{"formula": "Ca4SiBi", "sg": "#15", "xc": "r2SCAN", "formation energy relative to the convex hull [meV per atom]": 93, "E_coh per atom [eV/atom]": 3.19, "electronic DOS g(E_F) [per eV per atom]": 0.24, "unrenormalised electronic heat capacity coefficient [mJ/(mol K²)]": 3.36, "mass density [g cm⁻³]": 3.44, "formation energy E_f calculated with spin–orbit coupling (SOC) [eV/atom]": -0.633}
{"formula": "ScTi2Pd8", "sg": "#12", "xc": "r2SCAN", "formation energy relative to the convex hull [meV per atom]": 72, "E_coh per atom [eV/atom]": 4.87, "electronic DOS g(E_F) [per eV per atom]": 0.56, "unrenormalised electronic heat capacity coefficient [mJ/(mol K²)]": 14.6, "mass density [g cm⁻³]": 9.74}
{"formula": "TiVGe", "sg": "#139", "xc": "r2SCAN", "formation energy relative to the convex hull [meV per atom]": 0.0, "E_coh per atom [eV/atom]": 5.05, "electronic DOS g(E_F) [per eV per atom]": 0.44, "unrenormalised electronic heat capacity coefficient [mJ/(mol K²)]": 3.09, "mass density [g cm⁻³]": 6.30}
{"formula": "Zr6AgO", "sg": "#2", "xc": "r2SCAN", "formation energy relative to the convex hull [meV per atom]": 109, "E_coh per atom [eV/atom]": 5.67, "electronic DOS g(E_F) [per eV per atom]": 0.85, "unrenormalised electronic heat capacity coefficient [mJ/(mol K²)]": 16.00, "mass density [g cm⁻³]": 6.98}
{"formula": "LaRhGa3", "sg": "Cmcm", "xc": "r2SCAN", "formation energy relative to the convex hull [meV per atom]": 0.0, "E_coh per atom [eV/atom]": 4.40, "electronic DOS g(E_F) [per eV per atom]": 0.32, "unrenormalised electronic heat capacity coefficient [mJ/(mol K²)]": 3.80, "mass density [g cm⁻³]": 7.70}
{"formula": "TiNi4Si2", "sg": "#136", "xc": "r2SCAN", "formation energy relative to the convex hull [meV per atom]": 109, "E_coh per atom [eV/atom]": 5.22, "electronic DOS g(E_F) [per eV per atom]": 0.66, "unrenormalised electronic heat capacity coefficient [mJ/(mol K²)]": 10.92, "mass density [g cm⁻³]": 6.75}
{"formula": "La2MgRh3As4", "sg": "P-4m2", "xc": "r2SCAN", "formation energy relative to the convex hull [meV per atom]": 74, "E_coh per atom [eV/atom]": 4.79, "electronic DOS g(E_F) [per eV per atom]": 0.37, "unrenormalised electronic heat capacity coefficient [mJ/(mol K²)]": 8.8, "mass density [g cm⁻³]": 7.79}
{"formula": "Mo2Ni3Pt3", "sg": "#71", "xc": "r2SCAN", "formation energy relative to the convex hull [meV per atom]": 86, "E_coh per atom [eV/atom]": 5.44, "electronic DOS g(E_F) [per eV per atom]": 0.80, "unrenormalised electronic heat capacity coefficient [mJ/(mol K²)]": 15.04, "mass density [g cm⁻³]": 14.56, "formation energy E_f calculated with spin–orbit coupling (SOC) [eV/atom]": -0.152}